Computed values

PBEsol gives monoclinic GaAl3PN3 (Pm) (remark: without LO-TO splitting) a highest zone-center phonon of 685 cm⁻¹.
rVV10 gives monoclinic VPtS2Se2 (C2/m) (remark: without LO-TO splitting) a highest zone-center phonon of 360 cm⁻¹.
r²SCAN predicts that trigonal InGaAlP3 (P3m1) (biaxial ε_∥ = +1.5%, (0001) plane) (remark: without LO-TO splitting) has a highest zone-center phonon of 437 cm⁻¹.
r2SCAN+D3(BJ) predicts that trigonal HfPt2Se5Te (P3m1) (biaxial ε_∥ = -1.6%, (0001) plane) (remark: without LO-TO splitting) has a highest zone-center phonon of 234 cm⁻¹.
In experiments on unstrained C (diamond, Fd-3m), the highest zone-centre phonon is 1332 cm⁻¹ (single crystal, Raman). r2SCAN+D4 gives C (Fd-3m) (-1.2% uniaxial strain along [111]) (remark: without LO-TO splitting) a highest zone-center phonon of 1367 cm⁻¹.
PET-OMat-S (machine-learned potential) predicts that Nb4CrMn3 (P4/mmm) (remark: without LO-TO splitting) has a highest zone-center phonon of 292 cm⁻¹.
r²SCAN gives YNaSSe (Cmmm) (remark: without LO-TO splitting) a highest zone-center phonon of 325 cm⁻¹.
SevenNet-l3i5 (machine-learned potential) predicts that tetragonal Cu4SnSb (P4mm) (remark: without LO-TO splitting) has a highest zone-center phonon of 179 cm⁻¹.
r2SCAN+rVV10 predicts that orthorhombic La2Te2S (Cmc21) (remark: without LO-TO splitting) has a highest zone-center phonon of 258 cm⁻¹.
PBEsol predicts that rhombohedral Y3AlO6 (R3) (remark: without LO-TO splitting) has a highest zone-center phonon of 642 cm⁻¹.
r²SCAN predicts that Hg2Cd3S2Te3 (Imm2) (remark: without LO-TO splitting) has a highest zone-center phonon of 246 cm⁻¹.
MACE-MPA-0 (machine-learned potential) predicts that Cd5Se3Te2 (R3m) (+1.5% uniaxial strain along [0001]) (remark: without LO-TO splitting) has a highest zone-center phonon of 176 cm⁻¹.